Calculated properties

[RPBE] WMo2B2 (P4/mbm), slab: large (remark: +1.41 eV on another face): adsorption energy of C by RPBE = 1.81 eV
[RPBE] cementite (Fe3C), (0 0 1) surface, slab: large: adsorption energy of C by RPBE = 1.64 eV, adsorption energy of O by RPBE = -0.58 eV, adsorption energy of C less that of O by RPBE = 2.22 eV
[RPBE] MnCo5Ge3 (10-10) (No. 193): adsorption energy of C by RPBE = 2.26 eV
[RPBE] Fe7Co (1 0 0) (No. 229), slab: large: adsorption energy of C by RPBE = 0.80 eV, adsorption energy of O by RPBE = -0.73 eV, adsorption energy of C less that of O by RPBE = 1.535 eV